{"formula": "K3P", "sg": "P63cm", "xc": "HSEsol", "volume of the conventional unit cell [Å³]": 814.6, "number of formula units Z": 6, "volume per atom [Å³]": 33.94}
{"formula": "LiH", "sg": "P-6m2", "xc": "r2SCAN", "volume of the unit cell [Å³]": 16.64, "number of formula units Z": 1}